Task: estimate the r²SCAN with HSE06 band edges result for the S_Zn defect in ordered ZnSe0.2S0.8 in I-4m2, no. 119 (atomic position 4e: 0, 0, 0.2).
Answer: zero phonon line (hole capture at charge -1) 1.93 eV, relaxation energy (hole capture at charge -1) 1.07 eV, emission peak if radiative (hole capture at charge -1) 0.86 eV and emission width at 300 K (hole capture at charge -1) 0.56 eV

Task: estimate the r²SCAN+rVV10 with HSE06 band edges result for the V_Sb defect in Ba4Sb4Ti in P4_2/nmc, no. 137.
Answer: zero phonon line (electron capture at charge +2) 0.58 eV, relaxation energy (electron capture at charge +2) 0.18 eV, mean phonon energy (electron capture at charge +2) 14 meV, lower bound on the Huang Rhys factor (electron capture at charge +2) 12.7, classical barrier to nonradiative capture (electron capture at charge +2) 0.23 eV and emission peak if radiative (electron capture at charge +2) 0.41 eV

Task: estimate the r²SCAN with HSE06 band edges result for the V_Al defect in ordered AgGa0.5Al0.5O2 in P-3m1, no. 164.
Answer: zero phonon line (electron capture at charge -2) 0.99 eV, relaxation energy (electron capture at charge -2) 0.36 eV, mean phonon energy (electron capture at charge -2) 63 meV, lower bound on the Huang Rhys factor (electron capture at charge -2) 5.7, classical barrier to nonradiative capture (electron capture at charge -2) 0.27 eV and emission peak if radiative (electron capture at charge -2) 0.62 eV

Task: estimate the r²SCAN with HSE06 band edges result for the Mn_i defect in hexagonal GaN.
Answer: zero phonon line (hole capture at charge +1) 2.55 eV